First-principles data

CsAgBe2Cl6 (C2/c, No. 15) by r2SCAN+rVV10 => EFG tensor eigenvalue V_zz for Be 0.96 ×10²¹ V/m², Be-site field-gradient asymmetry parameter 0.29, absolute value of eQV_zz/h at the beryllium nucleus 1.23 MHz, highest-frequency Be NQR line 0.622 MHz
RbNa2ScCl6 (C2, No. 5) by r2SCAN+rVV10 => EFG tensor eigenvalue V_zz for Rb -3.28 ×10²¹ V/m², Rb-site field-gradient asymmetry parameter 0.27, absolute value of eQV_zz/h at the rubidium nucleus 10.6 MHz, highest-frequency Rb NQR line 5.37 MHz, EFG tensor eigenvalue V_zz for Sc -0.103 ×10²¹ V/m², Sc-site field-gradient asymmetry parameter 0.04
KSrPS4 (Pnma, No. 62) by r2SCAN+rVV10 => EFG tensor eigenvalue V_zz for K 1.83 ×10²¹ V/m², K-site field-gradient asymmetry parameter 0.25, absolute value of eQV_zz/h at the potassium nucleus 2.67 MHz, highest-frequency K NQR line 1.35 MHz, EFG tensor eigenvalue V_zz for Sr -3.47 ×10²¹ V/m², Sr-site field-gradient asymmetry parameter 0.58
Mg4CoSn (Immm, No. 71) by r²SCAN => EFG tensor eigenvalue V_zz for Co 2.96 ×10²¹ V/m², Co-site field-gradient asymmetry parameter 0.71, absolute value of eQV_zz/h at the cobalt nucleus 30.0 MHz, highest-frequency Co NQR line 6.09 MHz, EFG tensor eigenvalue V_zz for Sn -5.66 ×10²¹ V/m², Sn-site field-gradient asymmetry parameter 0.17
Ba2VO4 (P21/c, No. 14) by r2SCAN+U => EFG tensor eigenvalue V_zz for V -4.71 ×10²¹ V/m², V-site field-gradient asymmetry parameter 0.34, absolute value of eQV_zz/h at the vanadium nucleus 5.92 MHz, highest-frequency V NQR line 1.25 MHz
RbCrF6 (R-3, No. 148) by r2SCAN+U => EFG tensor eigenvalue V_zz for Rb 1.49 ×10²¹ V/m², Rb-site field-gradient asymmetry parameter 0.00, absolute value of eQV_zz/h at the rubidium nucleus 4.81 MHz, highest-frequency Rb NQR line 2.41 MHz, EFG tensor eigenvalue V_zz for Cr -12.5 ×10²¹ V/m², Cr-site field-gradient asymmetry parameter 0.00
calcite-type cobalt carbonate by r2SCAN+U => EFG tensor eigenvalue V_zz for Co 10.0 ×10²¹ V/m², Co-site field-gradient asymmetry parameter 0.00, absolute value of eQV_zz/h at the cobalt nucleus 102 MHz, highest-frequency Co NQR line 21.8 MHz, EFG tensor eigenvalue V_zz for C 3.02 ×10²¹ V/m², C-site field-gradient asymmetry parameter 0.00
Ca3MnAl3Si2 (P-62m, No. 189) by r²SCAN => EFG tensor eigenvalue V_zz for Ca 1.21 ×10²¹ V/m², Ca-site field-gradient asymmetry parameter 0.49, absolute value of eQV_zz/h at the calcium nucleus 1.19 MHz, highest-frequency Ca NQR line 0.250 MHz, EFG tensor eigenvalue V_zz for Mn -3.35 ×10²¹ V/m², Mn-site field-gradient asymmetry parameter 0.00
Pd8Ga (I4/mmm, No. 139) by r²SCAN => EFG tensor eigenvalue V_zz for Ga 1.49 ×10²¹ V/m², Ga-site field-gradient asymmetry parameter 0.00, absolute value of eQV_zz/h at the gallium nucleus 6.15 MHz, highest-frequency Ga NQR line 3.07 MHz
GaZr2Te4 (C2/m, No. 12) by r2SCAN+rVV10 => EFG tensor eigenvalue V_zz for Ga -0.73 ×10²¹ V/m², Ga-site field-gradient asymmetry parameter 0.18, absolute value of eQV_zz/h at the gallium nucleus 3.01 MHz, highest-frequency Ga NQR line 1.51 MHz, EFG tensor eigenvalue V_zz for Zr -4.01 ×10²¹ V/m², Zr-site field-gradient asymmetry parameter 0.01
Cu3Au6Zn2 (P-1) by r²SCAN => EFG tensor eigenvalue V_zz for Zn 1.53 ×10²¹ V/m², Zn-site field-gradient asymmetry parameter 0.23, absolute value of eQV_zz/h at the zinc nucleus 4.51 MHz, highest-frequency Zn NQR line 1.34 MHz
Y6Sn2SbTe3 (C2/m, No. 12) by r2SCAN+rVV10 => EFG tensor eigenvalue V_zz for Sn 1.12 ×10²¹ V/m², Sn-site field-gradient asymmetry parameter 0.16, EFG tensor eigenvalue V_zz for Sb 1.94 ×10²¹ V/m², Sb-site field-gradient asymmetry parameter 0.52, absolute value of eQV_zz/h at the antimony nucleus 25.5 MHz, highest-frequency Sb NQR line 7.31 MHz
CsCaH2F (P4/mmm, No. 123) by r²SCAN => EFG tensor eigenvalue V_zz for Cs 0.065 ×10²¹ V/m², Cs-site field-gradient asymmetry parameter 0.00, absolute value of eQV_zz/h at the cesium nucleus 0.0054 MHz, highest-frequency Cs NQR line 0.0012 MHz, EFG tensor eigenvalue V_zz for Ca -1.66 ×10²¹ V/m², Ca-site field-gradient asymmetry parameter 0.00
Ta2VPt (P42/mmc) by r²SCAN => EFG tensor eigenvalue V_zz for Ta 13.2 ×10²¹ V/m², Ta-site field-gradient asymmetry parameter 0.86, absolute value of eQV_zz/h at the tantalum nucleus 1013 MHz, highest-frequency Ta NQR line 200 MHz, V-site field-gradient asymmetry parameter 0.00
NaGd(NH2)4 (C2/c, No. 15) by r²SCAN => EFG tensor eigenvalue V_zz for Na -1.16 ×10²¹ V/m², Na-site field-gradient asymmetry parameter 0.20, absolute value of eQV_zz/h at the sodium nucleus 2.92 MHz, highest-frequency Na NQR line 1.47 MHz, EFG tensor eigenvalue V_zz for Gd -6.49 ×10²¹ V/m², Gd-site field-gradient asymmetry parameter 0.95
bismuth indate (C2/c, No. 15) by r²SCAN => EFG tensor eigenvalue V_zz for Bi -52.4 ×10²¹ V/m², Bi-site field-gradient asymmetry parameter 0.39, absolute value of eQV_zz/h at the bismuth nucleus 534 MHz, highest-frequency Bi NQR line 87.9 MHz
KPI3 (P-1, No. 2) by r2SCAN+rVV10 => EFG tensor eigenvalue V_zz for K 0.52 ×10²¹ V/m², K-site field-gradient asymmetry parameter 0.95, absolute value of eQV_zz/h at the potassium nucleus 0.757 MHz, highest-frequency K NQR line 0.431 MHz, EFG tensor eigenvalue V_zz for P -10.5 ×10²¹ V/m², P-site field-gradient asymmetry parameter 0.35
(H3O)2SnCl6·8H2O (P21/c, No. 14) by r2SCAN+rVV10 => EFG tensor eigenvalue V_zz for Sn -2.57 ×10²¹ V/m², Sn-site field-gradient asymmetry parameter 0.25
Ti4Ta2Zn3C3 (C2/c) by r²SCAN => EFG tensor eigenvalue V_zz for Ta 10.6 ×10²¹ V/m², Ta-site field-gradient asymmetry parameter 0.10, absolute value of eQV_zz/h at the tantalum nucleus 809 MHz, highest-frequency Ta NQR line 173 MHz
La3VN5 (I4/mcm, No. 140) by r²SCAN => EFG tensor eigenvalue V_zz for V -2.79 ×10²¹ V/m², V-site field-gradient asymmetry parameter 0.00, absolute value of eQV_zz/h at the vanadium nucleus 3.51 MHz, highest-frequency V NQR line 0.751 MHz
Pa2O2Se2S (R-3m, No. 166) by r2SCAN+rVV10 => EFG tensor eigenvalue V_zz for O -2.80 ×10²¹ V/m², O-site field-gradient asymmetry parameter 0.00, absolute value of eQV_zz/h at the oxygen nucleus 1.73 MHz, highest-frequency O NQR line 0.519 MHz, EFG tensor eigenvalue V_zz for Se 8.60 ×10²¹ V/m², Se-site field-gradient asymmetry parameter 0.00
LiLaOS (P4/nmm, No. 129) by r²SCAN => EFG tensor eigenvalue V_zz for S -0.88 ×10²¹ V/m², S-site field-gradient asymmetry parameter 0.00, absolute value of eQV_zz/h at the sulfur nucleus 1.48 MHz, highest-frequency S NQR line 0.739 MHz
BiSiTe3 (P-31m) by r2SCAN+rVV10 => EFG tensor eigenvalue V_zz for Bi 7.64 ×10²¹ V/m², Bi-site field-gradient asymmetry parameter 0.00, absolute value of eQV_zz/h at the bismuth nucleus 78.0 MHz, highest-frequency Bi NQR line 13.0 MHz, EFG tensor eigenvalue V_zz for Si -2.66 ×10²¹ V/m², Si-site field-gradient asymmetry parameter 0.00
C4H9Br2NO2 (P212121, No. 19) by r2SCAN+rVV10 => EFG tensor eigenvalue V_zz for N 2.69 ×10²¹ V/m², N-site field-gradient asymmetry parameter 0.22, absolute value of eQV_zz/h at the nitrogen nucleus 1.33 MHz, highest-frequency N NQR line 1.07 MHz